Calculated properties

Crystal & Space group & Method & Unit cell volume (28 atoms) [Å³] & Volume per atom [Å³] \\
\hline
BaLu₂Se₄ & Pnma, #62 & DFT (r2SCAN) & 783.7 & 27.99 \\